Computed values

| crystal | space group | case | method | remark | specific surface energy [J/m²] |
|---|---|---|---|---|---|
| (10-10)-oriented Be7B2C3 surface | P6_3mc, hexagonal | - | r2SCAN | - | 1.74 |
| (001)-oriented Cs2RbBiTe3 surface | Pnma, orthorhombic | - | r2SCAN+rVV10 | perhaps lowered by a distortion | 0.22 |
| TiMoVO6 | P42nm | (100) surface, 9.4 Å film | r2SCAN | - | 0.87 |
| DyAuAl | Pnma | (101) surface, ending in Dy2Au over Al | r2SCAN | - | 1.20 |